Computed values

At the r²SCAN level, Y₂Mg₂Ru [I4/mmm] shows a bandwidth of hyperbolic dispersion of 0.00 eV and an interband ε2 averaged over 800–2500 nm of 27.
At the r²SCAN level, La₂IrPd₃Ge₄ [P4̄m2] shows a bandwidth of hyperbolic dispersion of 0.00 eV and an interband ε2 averaged over 800–2500 nm of 34.
At the r²SCAN level, YMg₁₁Pd [C2/m] shows a bandwidth of hyperbolic dispersion of 0.00 eV and an interband ε2 averaged over 800–2500 nm of 48.
At the r²SCAN level, Mg₂Ag₅Sn [I4/mmm] shows a bandwidth of hyperbolic dispersion of 0.00 eV and an interband ε2 averaged over 800–2500 nm of 53.
According to r²SCAN, La4Pt3Ga [Pmm2] has a bandwidth of hyperbolic dispersion of 0.00 eV and an interband ε2 averaged over 800–2500 nm of 36.
At the r²SCAN level, La₃Ni₂In₃ [C2/m] shows a bandwidth of hyperbolic dispersion of 0.00 eV and an interband ε2 averaged over 800–2500 nm of 37.
At the r²SCAN+rVV10 level, AgIn₃Bi [P2₁/m] shows a bandwidth of hyperbolic dispersion of 0.00 eV and an interband ε2 averaged over 800–2500 nm of 77.
At the r²SCAN level, BaMg₄Sn₈ [I4/mmm] shows a bandwidth of hyperbolic dispersion of 0.00 eV and an interband ε2 averaged over 800–2500 nm of 68.